Calculated properties

## β-FeP4 (C2/c), interstitial Al
a hydrogen-like model (on r²SCAN's band mass) results
remark: a hydrogen-like estimate
donor level below the CBM: 0.03 eV

## monoclinic Ba2Cu2S3 (C2/m), Ni at an interstitial site (Ni(i))
r²SCAN+rVV10, against HSE06's band edges results
donor level below the CBM: 0.94 eV
EA − EV: 1.36 eV
depth of the defect's deepest level from the nearer band edge: 0.57 eV

## tetragonal ordered AlSb0.5P0.5 (I-42d), Na at an interstitial site (Na(i))
a hydrogen-like model (on r²SCAN's band mass) results
remark: a hydrogen-like estimate
donor level below the CBM: 0.04 eV
depth of the defect's deepest level from the nearer band edge: 0.04 eV

## rhombohedral MgIn2N2 (R-3m), H at an interstitial site (H(i))
a hydrogen-like model (on r²SCAN's band mass) results
remark: a hydrogen-like estimate
donor level below the CBM: 0.00 eV
depth of the defect's deepest level from the nearer band edge: 0.00 eV

## Bi2OS2 (P4/nmm), interstitial Zn
a hydrogen-like model (on r²SCAN+rVV10's band mass) results
remark: a hydrogen-like estimate
donor level below the CBM: 0.00 eV
depth of the defect's deepest level from the nearer band edge: 0.00 eV

## orthorhombic KNi2AlO6 (Cmcm), Co-for-Ni substitution (Co(Ni))
r²SCAN, against HSE06's band edges results
donor level below the CBM: 2.40 eV
depth of the defect's deepest level from the nearer band edge: 0.90 eV
EA − EV: 2.52 eV
classical capture barrier: 23.39 eV
acceptor-related photoluminescence band maximum ħω_max: 2.34 eV

## tetragonal AgHg2AlTe4 (I-42m), H at an interstitial site (H(i))
r²SCAN, against HSE06's band edges results
donor level below the CBM: 0.04 eV
EA − EV: 0.87 eV
depth of the defect's deepest level from the nearer band edge: 0.04 eV
H⁺ interstitial formation energy at the valence band edge: 0.95 eV

## cubic Hf3SiO8 (P-43m), Na at an interstitial site (Na(i))
r²SCAN, against HSE06's band edges results
donor level below the CBM: 0.83 eV
depth of the defect's deepest level from the nearer band edge: 0.83 eV

## LaCu3SeS2 (Pnma), interstitial H
r²SCAN, against HSE06's band edges results
donor level below the CBM: 1.15 eV
EA − EV: 0.74 eV
depth of the defect's deepest level from the nearer band edge: 0.74 eV
H⁺ interstitial formation energy at the valence band edge: 1.09 eV

## Cd2SnSiP4 (I-4), Ga on Sn's site
r²SCAN, against HSE06's band edges results
donor level below the CBM: 1.93 eV

## Sr2OCl2 (Ibam), Sr vacancy
r²SCAN+rVV10, against HSE06's band edges results
donor level below the CBM: 4.17 eV
EA − EV: 1.97 eV
depth of the defect's deepest level from the nearer band edge: 2.16 eV

## hexagonal InAlO3 (P6_3/mmc), Sn-for-In substitution (Sn(In))
a hydrogen-like model (on r²SCAN's band mass) results
remark: a hydrogen-like estimate
donor level below the CBM: 0.04 eV
depth of the defect's deepest level from the nearer band edge: 0.04 eV